Calculated properties

Within PBEsol, Si: the Si(001) surface with 1 C, 2 Cl and 1 Si added, structure d1462d is found to have an energy from the start of -2.18 eV.